1. Ca6CP2Te (space group P4/mmm): MACE-MPA-0 (machine-learned potential) cell volume V 301.1 Å³, number of atoms in the cell 10
2. IrSbTe4 (space group P1): r²SCAN+rVV10 cell volume V 720.7 Å³, number of formula units Z 4, volume per atom 30.03 Å³
3. CrPd (space group P4/mmm): SOGGA cell volume V (Z = 1) 26.45 Å³, volume per atom 13.22 Å³
4. Na2Cu2ZrS4 (space group C2/m): hybrid DFT (HSE06) cell volume V (Z = 2) 336.2 Å³, volume per atom 18.68 Å³
5. GaSi2Sb (space group Pm): r²SCAN+rVV10 cell volume V 1936 Å³, number of formula units Z 20
6. SrSn2Se4 (space group Fdd2): vdW-DF3-opt2 (remark: it relaxed far from the starting structure) cell volume V (Z = 32) 6621 Å³, volume per atom 29.56 Å³
7. EuNiP (space group P63/mmc): DFT (r2SCAN) cell volume V (6 atoms) 110.6 Å³
8. Ga2AlAs3 (space group I-4m2): MACE-MPA-0 (machine-learned potential) cell volume V 282.6 Å³, number of formula units Z 2
9. GaAlP2 (space group P3m1): DFT (PBE) cell volume V 83.49 Å³, number of formula units Z 1
10. Pd6Au2CdAg3 (space group I4mm): r²SCAN+rVV10 cell volume V (Z = 2) 382.3 Å³
11. skutterudite CoAs3 (space group Im-3): PBEsol, at 300 K with vibrations, on the crystal relaxed again in that cell volume V (Z = 8) 545.9 Å³
12. antifluorite Na2O: r²SCANh cell volume V (12 atoms) 164.6 Å³, volume per atom 13.72 Å³
13. Na2Bi2Ti3O10 (space group Pc): r²SCAN+rVV10 cell volume V (Z = 2) 416.5 Å³, volume per atom 12.25 Å³
14. LuGa2AlO6 (space group R3): MACE-MPA-0+D3(BJ) (machine-learned potential) cell volume V (hexagonal axes, Z = 3) 306.4 Å³
15. Nb2Fe (space group Imma): DFT (r2SCAN) cell volume V 380.2 Å³, number of atoms in the cell 24
16. KNbTe2 (space group P-6m2): r²SCAN+rVV10 cell volume V 111.4 Å³, number of formula units Z 1, volume per atom 27.84 Å³
17. SbPSe (space group Immm): DFT (PBEsol) cell volume V 269.3 Å³, number of atoms in the cell 12
18. Ag6PNbS8 (space group P-4m2): hybrid DFT (HSE06) cell volume V (16 atoms) 494.3 Å³
19. CsKAu2S2 (space group Amm2): r²SCAN+rVV10 cell volume V 356.5 Å³, number of formula units Z 2
20. Ag5ScIn4Se10 (space group I-42d): r²SCAN+rVV10 cell volume V (Z = 4) 2205 Å³
21. BaSb2O6 (space group P4/mmm): DFT (r2SCAN) cell volume V (Z = 1) 125.8 Å³, volume per atom 13.98 Å³
22. Li4HoEr3S8 (space group R-3m): DFT (r2SCAN) cell volume V (hexagonal axes, 48 atoms) 958.1 Å³
23. TiNbSi4 (space group F222): DFT (PBE) cell volume V (24 atoms) 346.9 Å³
24. Sr2PdZn (space group Amm2): r²SCAN+rVV10 cell volume V (8 atoms) 230.3 Å³, volume per atom 28.79 Å³
25. GeHfCSn (space group Pmm2): DFT (PBE) cell volume V (Z = 1) 84.52 Å³
26. FeOsO4 (space group C2/m): PBE+U cell volume V 262.3 Å³, number of formula units Z 4, volume per atom 10.93 Å³
27. TaMoS3Te (space group P3m1): HSE06+D3(BJ) cell volume V (6 atoms) 112.9 Å³, volume per atom 18.82 Å³
28. GeSc2Se2Te2 (space group Imm2): DFT (PBE) cell volume V 374.4 Å³, number of atoms in the cell 14
29. Ra(IO3)2 (space group C2/c): DFT (r2SCAN) cell volume V (Z = 4) 700.9 Å³
30. ordered Hf0.75Zr0.25O2 (space group P-4m2): MACE-MPA-0 (machine-learned potential) cell volume V 136.8 Å³, number of atoms in the cell 12, volume per atom 11.40 Å³
31. NiPt (space group P3m1): MEAM (force field) cell volume V 79.45 Å³, number of atoms in the cell 6
32. Ca2Zn3 (space group Immm): DFT (r2SCAN) cell volume V 223.8 Å³, number of atoms in the cell 10